r²SCAN run on hexagonal Zr₃CoNiPdAl₃ in P6̄, (112̄1) surface, CoPd-terminated, with Zr beneath finished: work function = 4.0 eV